Computed values

Within r2SCAN, Rh4Ir3Zn [C2/m, No. 12] is found to have a mean imaginary dielectric constant ε₂ due to interband transitions at wavelengths of 800 to 2500 nm of 115.
A bismuth interstitial (Bi_i) in BaMg2Bi2 [P-3m1, No. 164] was studied in HSE06 (remark: further charges may be stable), where its transition level ε(0/1-) measured from the VBM equals 0.92 eV and its transition level ε(0/1-) measured down from the CBM equals 0.20 eV.
Cs2YMg3F12 [R-3m] was studied in HSE06, where its calculated single-spin-channel band gap equals 9.18 eV.
Within LDA, NaLiZnTe2 [P3m1, No. 156] (remark: doubtful: it includes the strain energy of another functional's geometry) is found to have a formation energy of -0.7 eV per atom.
Fluorine incorporated on the oxygen sublattice (F_O) in C13H20N2O [P-1, No. 2] (chemical potential limit: equilibrium with host decomposition phases) was studied in r2SCAN+rVV10 with HSE06 band edges, where its E_form at the VBM (q = +1) equals 1.21 eV, its E_form at the VBM (q = 0) equals 2.98 eV and its E_form at the VBM (q = -1) equals 6.42 eV.
Li2ZrF6(20-21) (P-31m) covered by Ag(111) (Fm-3m) was studied in r2SCAN+rVV10 with HSE06 band edges (remark: this method failed a lab check: a barrier's change between two metals on one substrate), where its n-type barrier height equals 1.51 eV and its p-type barrier height equals 7.47 eV.
Within r2SCAN+rVV10, C14H18ClNO2 [P-1, No. 2] is found to have an energy above the convex hull of 193 meV/atom, an E_coh of 4.69 eV per atom and a density ρ of 1.36 g/cc.
C4H10F4GeS2 [P21/c] was studied in rVV10 (remark: doubtful), where its CBM effective mass equals 4.24 m₀.
Within r2SCAN, LuPd2Sn [Fm-3m] is found to have a C11 of 156 GPa, a C12 of 114 GPa and a C44 of 43.7 GPa.
MgZr3N4 [I4/mmm, No. 139] was studied in r2SCAN, where its wavelength of the dip in reflectivity equals 480 nm and its dip reflectivity R_dip equals 12 %.
La3YSc4S12 [Pm, No. 6] was studied in PBEsol, where its static dielectric constant ε_0 equals 23.
Within r2SCAN+rVV10, I4/m Nb21S8(110) on C2/m As2Te3(201) is found to have a smallest cross-interface atomic separation of 2.53 Å and an interfacial dipole energy of -1.12 eV.
Within r2SCAN+rVV10, La6SbAs3S2 [C2/m, No. 12] is found to have an electronic density of states N(E_F) with SO coupling of 0.32 per eV per atom.
Within HSEsol, Ge3Te4 [Pna2_1, No. 33] is found to have a calculated band gap of 0.2 eV.
Within r2SCAN+U, CoPO4 [Cmcm] is found to have a bulk modulus divided by modulus of rigidity of 1.41, a longitudinal sound velocity of 7.05 km s⁻¹, a S-wave velocity V_S of 4.25 km s⁻¹, a mean sound velocity v_m of 4.70 km s⁻¹, a Debye temperature of 637 K and a κ_L,min of 1.8 W/(m·K).
Holes in the valence band of CdPo [F-43m, No. 216] was studied in HSE06+SOC, where its Seebeck coefficient at 300 K and a carrier concentration of 1e+18 cm⁻³ equals -32 uV/K, its Seebeck coefficient at 300 K and a carrier concentration of 1e+19 cm⁻³ equals 149 uV/K and its Seebeck coefficient at 300 K and a carrier concentration of 1e+20 cm⁻³ equals 80 uV/K.